DFT results

orthorhombic NbIn5Al [Cmcm] was studied in r2SCAN meta-GGA, where its ρ_calc equals 7.20 g cm⁻³, its cohesive energy Ec equals 3.19 eV per atom and its D(EF) equals 0.40 per eV per atom.

Within r²SCAN+rVV10, triclinic CH6CaN2O10Re2 [P-1] is found to have a K/μ of 2.29, a longitudinal elastic wave velocity (vl) of 2.96 km/s, a sound velocity vT (shear mode) of 1.56 km/s, an average speed of sound of 1.74 km/s, a ΘD of 228 K and a minimum lattice thermal conductivity κ_min of 0.65 W/m·K.

Within r2SCAN meta-GGA, a dilute Co solute in hexagonal Ti3AlC2 (titanium aluminum carbide 312) [P63/mmc] (remark: it replaces Al; with a chemical potential of -0.78 eV for the replaced atom) is found to have a solution energy relative to the elemental solute of 1.10 eV.

YRu2O6 [P-31m] was studied in r²SCAN+DMFT at 600 K with no U on the anions (remark: as a metal, which may be false), where its light transmittance τv (10 nm film, DMFT) equals 77.8 % and its band gap in the paramagnetic state (DMFT optics) equals 0.0 eV.

tetragonal Sc12AgIn3 [P4/mmm] was studied in r2SCAN meta-GGA, where its number of electrons per f.u. not assigned to any atom equals 0.65.

Within r2SCAN meta-GGA, B-type Sc2O3 [C2/m] (at 300 K) is found to have a median MFP of heat-carrying phonons of 15 nm, a median vg of heat-carrying phonons of 4.4 km/s and a median heat-carrier lifetime of 3.2 ps.

Within HSE06 hybrid DFT, monoclinic NiSbO2I [P21/m] is found to have a theoretical electronic band gap of 2.11 eV.

Within r2SCAN meta-GGA, orthorhombic Sc2Ni2Pb [Cmmm] (remark: the crystal is unstable) is found to have an energy liberated on incorporation of H2 of 1.39 eV per molecule.

trigonal PaZrI6 [P-31m] was studied in HSE06 hybrid DFT, where its theoretical minimum direct band gap equals 1.25 eV.

Within OFR2, monoclinic VTiSe3Te [Cm] (remark: doubtful) is found to have a N(E) within ~0.2 eV of EF of 0.453 states/eV per atom.

Within r2SCAN meta-GGA, hexagonal Zr6AlTe2 [P-62m] is found to have a 1D u_rms(Zr) at 298 K of 0.081 Å, a 1D u_rms(Al) at 298 K of 0.092 Å and a 1D u_rms(Te) at 298 K of 0.077 Å.

Within r2SCAN meta-GGA, the (310) surface of Ta [Im-3m] is found to have an E_vac − EF of 3.84 eV. Experiment gives Ta (Im-3m) a work function of 4.2 eV (thermionic cathode).

Within r2SCAN meta-GGA, orthorhombic Ti8IrAl2 [Immm] is found to have a Ti 3d partial density of states at the Fermi level per eV per Ti atom of 0.89, an Ir 5d partial density of states at the Fermi level per eV per Ir atom of 0.17 and an Al 3p partial density of states at the Fermi level per eV per Al atom of 0.21.

Within DFT-LDA, cubic ScTi3N4 [Pm-3m] (keeping the ScHf3N4 lattice) is found to have a N(E) within ~0.2 eV of EF of 0.494 states/eV per atom.

tetragonal CaSc4Rh5 [P4/mmm] was studied in r²SCAN with the coupling to phonons, where its linear specific heat coefficient γel (r2SCAN, incl. any SOC correction) equals 6.68 mJ/(mol K²).

Within r2SCAN meta-GGA, MgIn2S4 [P-42m] (on the lattice of MgIn2Se4) is found to have a min. optical phonon freq. at Γ (imag. as negative) of 73.01 cm⁻¹.